crystal & symmetry & method & remark & ratio of bulk modulus to shear modulus & speed of longitudinal sound waves [km s⁻¹] & transverse acoustic velocity [km s⁻¹] & mean sound speed [km s⁻¹] & T_Debye [K] & minimum lattice contribution to the thermal conductivity [W/mK] \\
\hline
monoclinic In3Au2MgCa2 & Cm, #8 & r²SCAN & metallic, and in good metals electrons carry most of the heat & 1.89 & 3.74 & 2.08 & 2.32 & 241 & 0.54 \\